Calculated properties

crystal  space group  case  theory  electronic heat capacity coefficient [mJ/(mol K²)]
Sr2IrNi  R3m  -  PBEsol+DMFT  13.308
NiFe<sub>2</sub>V  No. 166  at the lattice parameters of MnFe<sub>2</sub>Ni  PBEsol+DMFT  83.80
Sc<sub>2</sub>FeSi<sub>2</sub>  No. 127  -  PBEsol+DMFT  17.515
InCuPtTi  No. 216  -  PBEsol+DMFT  5.020
PtRhScMg  No. 129  -  PBEsol+DMFT  3.832
MoTaNb<sub>2</sub>  No. 12  -  PBEsol+DMFT  11.196
oP10-chromium tetraboride (CrB4)  -  -  PBEsol+DMFT  1.290
VRu2Ga  Fm-3m  -  PBEsol+DMFT  2.084
CoAu5Ga2Bi2  P3m1  -  PBEsol+DMFT  12.23
NiSc<sub>5</sub>  No. 12  -  PBEsol+DMFT  21.450
CuCoTiSe4  Imma  -  PBEsol+DMFT  4.571
CuCoRhW  No. 216  -  PBEsol+DMFT  14.912